Calculated properties

Q: What does AM05 give for CaSnS3 (Cmcm, #63)?
A: The calculated E_g^dir is 0.453 eV.
In experiments on CaSnS3 (orthorhombic, Pnma), the band gap is 1.72 eV (film).

Task: estimate the HSE06+D3(BJ) result for GaBNAs (P-6m2).
Answer: calculated E_g^dir 0.621 eV

Q: What does HSE06 give for a (100)-oriented germanium surface (P43212, #96) (film thickness: 8.9 Å, termination: H)?
A: The calculated E_g^dir is 1.700 eV.

Q: What does HSE06 give for In3Al2AsSb4 (R3m, #160)?
A: The calculated E_g^dir is 0.344 eV.

Task: estimate the HSE06 result for the (110) surface of K2NaIrH6 (Fm-3m) (8.5 Å film).
Answer: calculated E_g^dir 3.060 eV

Q: What does HSE06+D3(BJ) give for C6Br4F8N2O6 (P-1, #2)?
A: The calculated E_g^dir is 4.894 eV.

Q: What does HSE06 give for RbNa2Au3BiP (R3m, #160)?
A: The calculated E_g^dir is 1.074 eV.

Q: What does HSE06 give for H8N2ClF (F-43m, #216) (external pressure of 7.5 GPa)?
A: The calculated E_g^dir is 8.145 eV.

Q: What does HSE06 give for zinc monoselenide (P42/mnm, #136)?
A: The calculated E_g^dir is 2.558 eV.
As measured, ZnSe (zincblende, F-43m) has a band gap of 2.7 eV (298 K).

Q: What does HSE06 give for rock-salt burnt lime (Fm-3m, #225) (external pressure of 4 GPa)?
A: The calculated E_g^dir is 5.720 eV.
When CaO (NaCl type, Fm-3m) at ambient pressure is measured, the smallest direct gap is 6.88 eV (single crystal, 2 K, direct gap at X point).

Q: What does r2SCAN+D3(BJ) give for Lu2Si2S7 (C2/m, #12)?
A: The calculated E_g^dir is 2.418 eV.

Q: What does sX-LDA give for BiAs2InSe2Te4 (Pm) (+3% biaxial strain in the (001) plane)?
A: The calculated E_g^dir is 0.484 eV.

Task: estimate the HSE06+D3(BJ) result for InGa2TeSe2 (P3m1) (+3.6% biaxial strain in the (0001) plane, other dimensions held).
Answer: calculated E_g^dir 0.392 eV, energy difference ΔE with respect to the unstrained lattice 22.49 meV atom⁻¹ and average in-plane stress (σ_xx + σ_yy)/2 (tensile > 0) 3.451 GPa

Task: estimate the LDA result for zinc-blende CdSe (F-43m) (-3% biaxial strain in the (111) plane).
Answer: calculated E_g^dir 0.328 eV
In the lab, unstrained CdSe (zincblende, F-43m) shows a band gap of 1.7 eV (300 K).

Task: estimate the HSE06 result for tetragonal calcium wolframate (under biaxial strain of +3% in the (100) plane).
Answer: calculated E_g^dir 5.511 eV

Q: What does r2SCAN give for AlBiO3 (C2/m, #12) (under biaxial strain of +2% in the (001) plane)?
A: The calculated E_g^dir is 3.457 eV.

Task: estimate the WC result for a (10-10) film of Cs2CaCdI6 (about 7 Å thick, with Cl for the outermost I).
Answer: calculated E_g^dir 2.882 eV

Q: What does revPBE0 give for TlPS3 (Immm, #71)?
A: The calculated E_g^dir is 3.603 eV.

Task: estimate the WC result for LiAlC (F-43m, #216).
Answer: calculated E_g^dir 3.329 eV

Q: What does PBEsol give for KLa2NbO6 (R3, #146)?
A: The calculated E_g^dir is 3.870 eV.

Q: What does mBJ give for Sr3Al2O6 (I4/mmm)?
A: The calculated E_g^dir is 4.341 eV.
Measurements on Sr3Al2O6 (Pa-3) find a band gap of 6.3 eV.

Task: estimate the MGGAC result for 8H-carborundum.
Answer: calculated E_g^dir 3.631 eV
In experiments on SiC (cubic, F-43m), the smallest direct gap is 6.0 eV (300 K).

Q: What does r2SCAN give for BaPbLu4O8 (Amm2, #38) (under biaxial strain of +3% in the (001) plane)?
A: The calculated E_g^dir is 3.328 eV.

Task: estimate the mBJ result for Pb4SSe2Te (P2/m, #10) (under biaxial strain of +0.8% in the (001) plane).
Answer: calculated E_g^dir 0.794 eV